[HSEsol] chalcopyrite cadmium silicon diarsenide (I-42d): unit cell volume = 373.3 Å³, number of formula units Z = 4, volume per atom = 23.33 Å³
[LAK] HgMg3Te3Se (R3m): unit cell volume (hexagonal axes) = 802.9 Å³, number of atoms in the cell = 24, volume per atom = 33.45 Å³
[DFT-LDA] tetragonal magnesium tin nitride (MgSnN2) (I-42d): unit cell volume = 215.7 Å³, number of atoms in the cell = 16, volume per atom = 13.48 Å³
[r²SCAN] tetragonal Mn1 Mo2 N1 Sn1 (P4/mmm): unit cell volume = 70.15 Å³, number of formula units Z = 1, volume per atom = 14.03 Å³
[BEEF-vdW] tetragonal Cd1 Ni1 Sc2 (P4/mmm): unit cell volume (4 atoms) = 77.15 Å³
[r²SCAN] α-caesium chloride (Pm-3m): unit cell volume (2 atoms) = 70.92 Å³
[rMS-RPBEl] tetragonal As1 Hf2 (I4/mmm): unit cell volume = 115.9 Å³, number of atoms in the cell = 6
[r²SCAN] Sr2CePuO6 (P21/c): unit cell volume = 316.2 Å³, number of atoms in the cell = 20
[r²SCAN] rhombohedral strontium hexafluorogermanate (SrGeF6) (R-3m): unit cell volume (hexagonal axes) = 297.9 Å³, number of atoms in the cell = 24
[HISS+SOC] tetragonal Al4 Ba2 Ge1 Si3 (P-4m2): unit cell volume = 218.8 Å³, number of formula units Z = 1
[rigid-ion Morse (force field)] tetragonal Ge1 O8 Sn2 Zr1 (I-4): unit cell volume (Z = 2) = 263.6 Å³
[GGA-PBEsol] orthorhombic Si2 Sr1 Zr1 (Amm2): unit cell volume (8 atoms) = 175.1 Å³
[r2SCAN+D3(BJ)] orthorhombic Mo1 Nb2 Se8 Ti1 (Pmm2): unit cell volume (Z = 1) = 259.9 Å³
[DFT-LDA] tetragonal O6 Pb1 Sn1 Sr2 (P4/mmm): unit cell volume (10 atoms) = 138.9 Å³
[GGA-PBEsol] orthorhombic Mo1 N3 Y1 (Pmc2_1): unit cell volume (Z = 2) = 126.6 Å³, volume per atom = 12.66 Å³
[r²SCAN] triclinic Co1 Fe1 Ge4 Y2 (P1): unit cell volume (Z = 3) = 422.8 Å³
[r2SCAN+rVV10] orthorhombic ordered Cs0.4Na0.6Cl (Immm): unit cell volume (20 atoms) = 607.0 Å³
[GGA-PBE] monoclinic Ba1 O1 Se1 Zn1 (Pm): unit cell volume (16 atoms) = 370.6 Å³
[r2SCAN+D4] green phase BaDy2CuO5: unit cell volume (Z = 4) = 486.7 Å³
[r²SCAN] triclinic Ag1 In1 Mn1 S3 (P1): unit cell volume (6 atoms) = 141.2 Å³
[r2SCAN+SOC] hexagonal In1 La6 Sn2 (P-62m): unit cell volume = 305.2 Å³, number of atoms in the cell = 9
[r²SCAN] tetragonal Co5 Mg1 Sc4 (P4/mmm): unit cell volume (10 atoms) = 146.3 Å³
[PET-OMat-S (machine-learned potential)] tetragonal Al1 Os6 Si1 (P4/mmm): unit cell volume = 113.8 Å³, number of atoms in the cell = 8
[r²SCAN] orthorhombic Bi2 Sr1 (Cmcm): unit cell volume (12 atoms) = 409.3 Å³
[PBE+D3(BJ)] indium mononitride (InN): unit cell volume = 64.69 Å³, number of atoms in the cell = 4
[GGA-PBEsol] Ta2O5 (Pmmn): unit cell volume = 193.5 Å³, number of atoms in the cell = 14, volume per atom = 13.82 Å³
[GGA-PBEsol] hexagonal close-packed elemental lead: unit cell volume = 59.52 Å³, number of atoms in the cell = 2
[GGA-PBEsol] orthorhombic Ba1 Cu2 N1 Si2 (Fmmm): unit cell volume (24 atoms) = 388.3 Å³
[r²SCAN] altaite (lead monotelluride): unit cell volume = 278.9 Å³, number of formula units Z = 4
[r2SCAN+rVV10] FrCdI3 (C2/m): unit cell volume (20 atoms) = 923.2 Å³, volume per atom = 46.16 Å³
[r²SCAN] orthorhombic Pb3 Se2 Sn1 Te2 (Fmm2): unit cell volume (32 atoms) = 1040 Å³
[vdW-DF2] malayaite (CaSnSiO5): unit cell volume (32 atoms) = 418.2 Å³